{"compound": "Ge2W", "space_group": "I4/mmm", "method": "DFT-r2SCAN", "average volume per atom [Å3/atom]": 15.1}
{"compound": "CGa4Cl6O", "space_group": "R3m", "system": "at 1 GPa", "method": "DFT (LDA)", "average volume per atom [Å3/atom]": 21.7}